{"formula": "Rh3Ag", "sg": "Cmmm", "xc": "r²SCAN", "volume of the unit cell [Å³]": 116.0, "number of atoms in the cell": 8}